{"compound": "Hf2Ni", "space_group": "I4/mcm", "method": "r²SCAN+SOC", "unit cell volume [Å³]": 212.1, "number of atoms in the cell": 12}
{"compound": "BaMg2Sb2", "space_group": "P-3m1", "method": "AM05", "unit cell volume (5 atoms) [Å³]": 159.5, "volume per atom [Å³]": 31.90}
{"compound": "ordered ZnS0.5Te0.5", "space_group": "R3m", "method": "DFT-PBEsol", "cell volume (hexagonal axes) [Å³]": 281.6, "number of atoms in the cell": 12}
{"compound": "KBaNb5O9", "space_group": "P4mm", "method": "DFT-r2SCAN", "cell volume (16 atoms) [Å³]": 210.6}
{"compound": "LaGd2Al3F18", "space_group": "Immm", "method": "DFT-PBEsol", "unit-cell volume [Å³]": 800.3, "number of formula units Z": 2}
{"compound": "Ti5Ni2PdSi8", "space_group": "Pm", "method": "MACE-MPA-0 (machine-learned potential)", "cell volume [Å³]": 226.6, "number of formula units Z": 1, "volume per atom [Å³]": 14.16}
{"compound": "ScAuSi", "space_group": "P-6m2", "method": "DFT-r2SCAN", "conventional cell volume (6 atoms) [Å³]": 106.0}
{"compound": "ZnTa27WSi8N40", "space_group": "P3m1", "method": "DFT-r2SCAN", "volume of the conventional unit cell [Å³]": 843.9, "number of formula units Z": 1}
{"compound": "corundum-type indium sesquioxide", "space_group": "R-3c", "method": "DFT-PBE", "unit cell volume (hexagonal axes) [Å³]": 397.2, "number of formula units Z": 6}
{"compound": "Li7Mn5O12", "space_group": "P-1", "method": "r²SCAN+U", "cell volume V (24 atoms) [Å³]": 208.8}
{"compound": "antifluorite disodium sulfide", "method": "r²SCAN+D4", "cell volume V (12 atoms) [Å³]": 273.8}
{"compound": "cassiterite (stannic oxide)", "method": "PBE+SOC", "unit cell volume [Å³]": 75.45, "number of atoms in the cell": 6}
{"compound": "Y8Bi2TeS5", "space_group": "Immm", "method": "SevenNet-0 (machine-learned potential)", "unit cell volume [Å³]": 797.7, "number of formula units Z": 2}
{"compound": "Nb2MoAu", "space_group": "Fm-3m", "method": "PBEsol+SOC", "conventional cell volume [Å³]": 271.6, "number of formula units Z": 4}
{"compound": "lithium hexafluorophosphate", "space_group": "Fm-3m", "method": "PET-MAD-S 1.6 (machine-learned potential)", "volume of the unit cell (32 atoms) [Å³]": 382.6}
{"compound": "Ba4NiOs2O12", "space_group": "R-3m", "method": "r²SCAN+U", "conventional cell volume (hexagonal axes, 57 atoms) [Å³]": 775.8}
{"compound": "ordered Ga0.2Sc0.8N", "space_group": "I4/m", "method": "DFT-HSE06", "cell volume V (20 atoms) [Å³]": 220.6, "volume per atom [Å³]": 11.03}
{"compound": "cubic Mn2RuSn", "space_group": "F-43m", "method": "DFT (LDA)", "remark": "doubtful", "cell volume (Z = 4) [Å³]": 216.1}
{"compound": "C13H13BrO3S", "space_group": "P-1", "method": "r²SCAN+rVV10", "cell volume (Z = 2) [Å³]": 639.8, "volume per atom [Å³]": 10.32}
{"compound": "Pb4Sn2STe5", "space_group": "P3m1", "method": "DFT (LDA)", "unit cell volume [Å³]": 361.9, "number of formula units Z": 1}
{"compound": "Tl5At2Cl3", "space_group": "C2/m", "method": "r²SCAN+rVV10", "unit cell volume [Å³]": 739.2, "number of formula units Z": 2}
{"compound": "Cs2NaPb3I9", "space_group": "P-3m1", "method": "PET-OMAD-S (machine-learned potential)", "cell volume V (Z = 1) [Å³]": 729.3}
{"compound": "Ag5AlS4", "space_group": "I-4", "method": "DFT-r2SCAN", "conventional cell volume [Å³]": 396.8, "number of formula units Z": 2, "volume per atom [Å³]": 19.84}
{"compound": "Ga2PAs", "space_group": "P3m1", "method": "GFN1-xTB (tight binding)", "volume of the conventional unit cell [Å³]": 185.8, "number of atoms in the cell": 8, "volume per atom [Å³]": 23.22}
{"compound": "Rb3Au2I", "space_group": "P-3m1", "method": "r²SCAN+rVV10", "cell volume V [Å³]": 257.5, "number of atoms in the cell": 6}
{"compound": "LiGe", "space_group": "Immm", "method": "AM05", "unit cell volume [Å³]": 156.5, "number of atoms in the cell": 8}
{"compound": "Hf3TeSe", "space_group": "Cmcm", "method": "rVV10", "conventional cell volume [Å³]": 486.6, "number of atoms in the cell": 20, "volume per atom [Å³]": 24.33}
{"compound": "VRuPtPd", "space_group": "Pmmm", "method": "DFT-HSE06", "unit-cell volume [Å³]": 55.33, "number of atoms in the cell": 4}
{"compound": "HfZr3O8", "space_group": "Pmm2", "method": "DFT-PBEsol", "volume of the conventional unit cell [Å³]": 133.2, "number of formula units Z": 1}
{"compound": "Mn2CoIn", "space_group": "Imm2", "method": "DFT-r2SCAN", "cell volume [Å³]": 121.0, "number of formula units Z": 2}
{"compound": "chalcopyrite cadmium tin arsenide", "method": "DFT-r2SCAN", "cell volume (Z = 4) [Å³]": 454.0}
{"compound": "ordered Cd0.5Mg0.5Se0.5Te0.5", "space_group": "R3m", "method": "DFT-HSE06", "unit cell volume (hexagonal axes) [Å³]": 370.5, "number of atoms in the cell": 12}